DFT results

We ran r²SCAN+rVV10 on Sb4Se3SI4 (Pm) and found that its energy of formation is -0.37 eV per atom.
We ran r²SCAN on Au6BaSb4 (P-6) and found that its energy of formation is -0.25 eV per atom.